{"compound": "SnZn4Se4Te", "space_group": "R3m", "method": "HSE06", "calculated band gap [eV]": 0.00}
{"compound": "La8PtGe5", "space_group": "I-4", "method": "r2SCAN", "calculated band gap [eV]": 0.00}
{"compound": "Ca3PBr3", "space_group": "Pm-3m", "system": "-1% uniaxial strain along [001]", "method": "r2SCAN", "calculated band gap [eV]": 1.98}
{"compound": "nickel sulphate", "space_group": "Cmcm", "method": "revPBE", "calculated band gap [eV]": 1.22}
{"compound": "NaCaP3O9", "space_group": "P-1", "method": "HSE06", "calculated band gap [eV]": 7.53}
{"compound": "lanthanum aluminum oxide", "space_group": "Pm-3m", "system": "on the lattice of LaTiO3", "experiment": "unstrained LaAlO3 (perovskite): band gap 5.6 eV (d-state bandgap)", "method": "r2SCAN", "calculated band gap [eV]": 3.76}
{"compound": "Y3GaSe2", "space_group": "Immm", "method": "r2SCAN", "calculated band gap [eV]": 0.00}
{"compound": "Al4PAs2Sb", "space_group": "R3m", "method": "r2SCAN", "calculated band gap [eV]": 0.79}
{"compound": "BeCN2", "space_group": "I-4m2", "method": "HSE06", "calculated band gap [eV]": 5.01}
{"compound": "Ag4AuZn8", "space_group": "Pmm2", "method": "r2SCAN", "calculated band gap [eV]": 0.00}
{"compound": "BaPbScTaO6", "space_group": "R3m", "method": "DD-r²SCANH with spin-orbit coupling", "calculated band gap [eV]": 5.02}
{"compound": "LiCa4B3N6", "space_group": "Im-3m", "method": "PBEsol", "calculated band gap [eV]": 2.18}
{"compound": "MgZnC2N4", "space_group": "R-3m", "method": "DD-r²SCANH", "calculated band gap [eV]": 5.20}
{"compound": "Mg4PtPd2Ag", "space_group": "R-3m", "method": "SCAN", "calculated band gap [eV]": 0.00}
{"compound": "AgAuF5", "space_group": "C2/c", "method": "HSE06", "calculated band gap [eV]": 2.54}
{"compound": "C7H4BrF2NO", "space_group": "P212121", "method": "HSE06", "calculated band gap [eV]": 4.92}
{"compound": "chalcopyrite In0.5Ga0.5Sb", "experiment": "In0.5Ga0.5Sb (alloy, F-43m): band gap 0.34 eV", "method": "HSE06", "calculated band gap [eV]": 0.48}
{"compound": "GaAl3BAs5", "space_group": "R3m", "method": "r²SCAN+SOC", "calculated band gap [eV]": 0.36}
{"compound": "Ba2Pt6AlP", "space_group": "R-3m", "system": "(11-20) surface, 6.5 Å film", "method": "WC", "calculated band gap [eV]": 0.00}
{"compound": "MgZnTeSe", "space_group": "R3m", "method": "HSE06", "calculated band gap [eV]": 2.54}
{"compound": "In10Ga4Se21", "space_group": "P31c", "method": "r²SCAN+rVV10", "calculated band gap [eV]": 0.91}
{"compound": "AgAuZn", "space_group": "P63/mmc", "method": "r2SCAN", "calculated band gap [eV]": 0.00}
{"compound": "Mg3SeS2", "space_group": "Immm", "method": "HSE06", "calculated band gap [eV]": 3.24}
{"compound": "NaMgScTeSe2", "space_group": "R3m", "method": "r2SCAN", "calculated band gap [eV]": 1.24}
{"compound": "Bi2PdO4", "space_group": "P4/ncc", "method": "GW (G₀W₀@HSE06)", "calculated band gap [eV]": 1.80}
{"compound": "RaMg2TeS2", "space_group": "Immm", "system": "on the lattice of RaMg2SeS2", "method": "HISS", "calculated band gap [eV]": 2.40}
{"compound": "BaAgSF", "space_group": "P4/nmm", "method": "r²SCAN+rVV10", "calculated band gap [eV]": 1.92}
{"compound": "K3BSe3", "space_group": "P21/m", "method": "HSE06", "calculated band gap [eV]": 3.10}
{"compound": "CaCu3Si2", "space_group": "C2/m", "method": "r2SCAN", "calculated band gap [eV]": 0.00}
{"compound": "K3NpO4(OH)2", "space_group": "Pccn", "method": "HSE06", "calculated band gap [eV]": 3.52}
{"compound": "ordered Cd0.25Mg0.75O", "space_group": "R-3m", "method": "r²SCAN+rVV10+SOC", "calculated band gap [eV]": 3.01}
{"compound": "IrMn7", "space_group": "Fm-3m", "system": "+0.5% uniaxial strain along [001]", "method": "PBEsol", "calculated band gap [eV]": 0.00}